lanthanum iron phosphide LaFe$_{2}$P$_{2}$ (I4/mmm) / DFT (r2SCAN) / cell volume 169.0 Å³ / number of formula units Z 2
cobalt chromium sulfide Co$_{2}$CrS$_{4}$ (P-42m) / BEEF-vdW (remark: doubtful: it relaxed to a cell whose proportions differ from the given one's by over 8%) / cell volume 146.5 Å³ / number of atoms in the cell 7
FeB-type TiSi / DFT-PBE / cell volume 119.8 Å³ / number of atoms in the cell 8
scandium cobalt silicide ScCo$_{3}$Si$_{2}$ (P6/mmm) / DFT (r2SCAN) / cell volume 75.42 Å³ / number of atoms in the cell 6 / volume per atom 12.57 Å³